Computed values

AM05 gives NbAs2 (Pa-3, No. 205) a unit cell volume (12 atoms) of 251.2 Å³.
PBE gives WCrO6 (P4/nmm, No. 129) a unit cell volume of 243.0 Å³, a number of formula units Z of 2 and a volume per atom of 15.19 Å³.
PBEsol gives LaNiGa5 (P4/mmm) a unit cell volume of 127.7 Å³ and a number of formula units Z of 1.
PBEsol+U gives EuPtAgGe2 (I-4m2) (remark: not the ground state) a unit cell volume (10 atoms) of 197.7 Å³ and a volume per atom of 19.77 Å³.
r2SCAN+rVV10 predicts that K2TeSe2 (Cmc21) has a unit cell volume of 626.0 Å³ and a number of formula units Z of 4.
MACE-MPA-0 (machine-learned potential) gives Hf2TiMoSi4 (Pmm2) a unit cell volume of 131.0 Å³ and a number of formula units Z of 1.
EAM (force field) gives dhcp Al (P63/mmc) a unit cell volume of 67.42 Å³, a number of atoms in the cell of 4 and a volume per atom of 16.86 Å³.
PET-MAD-S 1.6+D3(BJ) (machine-learned potential) predicts that CaZnPI (R3m) (remark: doubtful: it relaxed to a cell whose proportions differ from the given one's by over 8%) has a unit cell volume (hexagonal axes) of 307.1 Å³ and a number of formula units Z of 3.
HSE06 predicts that Cs2YbCl4 (I4/mmm) has a unit cell volume (Z = 2) of 520.0 Å³ and a volume per atom of 37.14 Å³.
r²SCAN predicts that Hf2MoPt (Fm-3m, No. 225) has a unit cell volume (Z = 4) of 284.8 Å³ and a volume per atom of 17.80 Å³.
PBE gives Cs2PtAuH6 (Fm-3m) a unit cell volume of 680.0 Å³ and a number of atoms in the cell of 40.
r2SCAN+rVV10 gives NaGaS2 (I-42d, No. 122) a unit cell volume (16 atoms) of 356.3 Å³.
PET-OMat-S (machine-learned potential) predicts that GaInAlN3 (P3m1, No. 156) has a unit cell volume of 62.35 Å³, a number of atoms in the cell of 6 and a volume per atom of 10.39 Å³.
PBEsol gives Ir3Pb (Pm-3m, No. 221) a unit cell volume (Z = 1) of 63.67 Å³.
r2SCAN+D3(BJ)-ATM gives Ba2LuWO6 (C2/m, No. 12) a unit cell volume of 286.7 Å³ and a number of atoms in the cell of 20.
PBE+D3(BJ) predicts that TaNbW2S4Se4 (P-6m2, No. 187) has a unit cell volume of 231.0 Å³, a number of formula units Z of 1 and a volume per atom of 19.25 Å³.
r²SCAN gives Co2Ni4Al9 (R3, No. 146) a unit cell volume (hexagonal axes) of 604.3 Å³ and a number of atoms in the cell of 45.
r²SCAN gives KGd(SeO4)2 (P-3m1, No. 164) a unit cell volume (Z = 1) of 212.4 Å³.
r2SCAN+rVV10 predicts that Ca2PdZn (R3m, No. 160) has a unit cell volume (hexagonal axes, 12 atoms) of 338.6 Å³.
r2SCAN+D3(BJ)-ATM gives Ag2TeI4 (I4/m) a unit cell volume (Z = 2) of 499.9 Å³.
PBEsol predicts that CuInSn (Fmm2, No. 42) has a unit cell volume (48 atoms) of 1001 Å³.
r²SCAN gives CaV4CoInSi (Pmma, No. 51) a unit cell volume (64 atoms) of 1096 Å³.
r²SCAN predicts that Na2HF (R-3m, No. 166) has a unit cell volume (hexagonal axes, Z = 3) of 153.8 Å³.
mBEEF predicts that K2NaAs (F-43m, No. 216) has a unit cell volume (16 atoms) of 457.1 Å³.